PBEsol run on ScZr₂Fe, film with its surfaces parallel to the (001) planes, film thickness ~8 Å, plane indexed on the ordered lattice, Mn replacing the outermost Fe atoms finished: mean distance to the nearest neighbour = 2.450 Å, height between the outermost atoms = 7.236 Å, distance from a replaced site to the nearest atom of the rest of the film = 2.367 Å
r2SCAN run on V2FeIr (Fm-3m) finished: density = 10.99 g/cm³, energy above competing phases = 174 meV/atom, cohesive energy = 5.55 eV/atom, states at Fermi level = 0.95 per eV per atom
HSE06 run on FrAuSe (Cmcm), neutral vacant Au site, supercell size: 24 atoms finished: calculated widest gap near the Fermi level = 2.183 eV, calculated gap between filled and empty levels = 0.000 eV, net spin moment of the cell = 1 μB, largest spin moment on one atom = 0.140 μB
r2SCAN run on In₂C₃N₆ (C2/m), uniaxially strained by +3% along [100] finished: volume = 11.7 Å³ per atom
r2SCAN run on In₄NPAs₂ (P3m1), +3% biaxial strain parallel to (101̄0), zero out-of-plane strain finished: calculated band gap = 0.00 eV
r2SCAN run on NaCaGdF6 (P3) finished: field gradient Vzz (Na) = 1.45 ×10²¹ V/m², field gradient's asymmetry (Na) = 0.00, quadrupole coupling size (Na) = 3.65 MHz, highest NQR line (Na) = 1.83 MHz, field gradient Vzz (Ca) = -0.43 ×10²¹ V/m², field gradient's asymmetry (Ca) = 0.00
r2SCAN+rVV10 run on Sr₃GaSb₃ (P2₁/c), 121Sb Mössbauer resonance finished: mean isomer shift against InSb = 0.95 mm/s
r2SCAN run on AuSb₂Se (C2/m) finished: width of hyperbolic range = 0.00 eV, mean interband ε2 from 800 to 2500 nm = 60
r2SCAN run on Hf₃Nb₂Ge₃ (P6₃/mcm) finished: states at Fermi level with spin-orbit coupling = 0.55 per eV per atom
r2SCAN run on K2Na3P3O10 (C2/c) finished: electron Frohlich coupling = 3.96, electron polaron binding = 190 meV, electron polaron mass = 1.4 m_e, hole Frohlich coupling = 11.0, mean longitudinal polar phonon = 45 meV
r2SCAN+rVV10 run on PtGeSeS2 (C2/m) finished: bulk over shear modulus = 1.99, longitudinal sound speed = 2.88 km/s, transverse sound speed = 1.58 km/s, mean sound speed = 1.76 km/s, Debye temperature = 185 K, minimum lattice thermal conductivity = 0.42 W/(m K)
r2SCAN+rVV10 run on Li₂AgThCl₈ (P1̄) finished: calculated least direct gap = 0.66 eV, calculated band gap with spin-orbit coupling = 0.61 eV
r2SCAN+rVV10 run on tetragonal TiSb₂(101)/cubic BP(110) finished: shortest distance across = 2.39 Å, interface dipole = -0.696 eV
r2SCAN run on HgP₂ (Pna2₁) (remark: signs depend on the cell's orientation) finished: piezoelectric strain coefficient (d15) = 0.7 pC/N, piezoelectric strain coefficient (d24) = 1.3 pC/N, piezoelectric strain coefficient (d31) = -1.9 pC/N, piezoelectric strain coefficient (d32) = -2.5 pC/N, piezoelectric strain coefficient (d33) = 1.3 pC/N
PBEsol run on AlBAs₂ (R3m), 5 GPa (remark: without LO-TO splitting) finished: top optical phonon = 681 cm⁻¹
r2SCAN run on HgCd4S5 (R3m) finished: powder d = 24.3 pm/V, largest d with pump and harmonic polarised alike = 35.0 pm/V, Miller ratio = 0.174 pm/V
PBEsol run on SrCO₃ (Ama2) finished: bulk modulus = 46 GPa [experiment: SrCO3 (strontianite (aragonite type), Pnma): bulk modulus = 59 GPa (single crystal, 298 K, adiabatic, from single-crystal stiffnesses, Brillouin spectroscopy)]
r2SCAN run on Na₂Be₂Si₃O₉ (Pnma) finished: mean Bader basin volume (Na) = 9.5 Å³, mean Bader basin volume (Be) = 1.4 Å³, mean Bader basin volume (Si) = 2.8 Å³, mean Bader basin volume (O) = 17.2 Å³
r2SCAN+rVV10 run on cubic YNiBi(110)/cubic CdTe(110) finished: work of separation = 1.42 J/m², shortest distance across = 2.64 Å, interface dipole = -0.332 eV
r2SCAN+rVV10 run on C4H4CdN4O6 (P21/c) finished: nearest neighbours (C–H) = 1.08 Å, nearest neighbours (O–N) = 1.23 Å, nearest neighbours (C–N) = 1.33 Å, nearest neighbours (Cd–N) = 2.32 Å
r2SCAN run on In (Cmcm) finished: density = 7.10 g/cm³, cohesive energy = 2.41 eV/atom, states at Fermi level = 0.397 per eV per atom [experiment: In (I4/mmm): cohesive energy = 2.49 eV per atom (sublimation energy); In (face-centred tetragonal, I4/mmm): density = 7.3 g/cm³ (293.2 K)]
r2SCAN+rVV10 run on Cu(NH₃)Cl (I2₁3) finished: bulk modulus = 24 GPa
HSE06 run on Ni₄HgSb (C2/m) finished: elastic Debye temperature = 243.8 K
r2SCAN run on ZnGa₂O₄ (Imma) finished: nearest neighbours (Ga–O) = 1.86 Å, nearest neighbours (Zn–O) = 2.06 Å